| Formula | Space group | Theory | Remark | Result |
|---|---|---|---|---|
| TiMo | R-3m | SevenNet-0 (machine-learned potential) | doubtful: it relaxed to a cell whose proportions differ from the given one's by over 8% | volume of the conventional unit cell (hexagonal axes) 100.0 Å³; number of formula units Z 3; volume per atom 16.67 Å³ |
| SrMn2Ge2O8 | P1 | PBE+U | - | unit cell volume (13 atoms) 189.5 Å³ |
| CoNi2Si6 | P-3m1 | GFN1-xTB (tight binding) | - | cell volume V 129.8 Å³; number of formula units Z 1 |
| Y6In2CN | P4/mmm | SevenNet-0 (machine-learned potential) | - | unit cell volume 233.9 Å³; number of formula units Z 1 |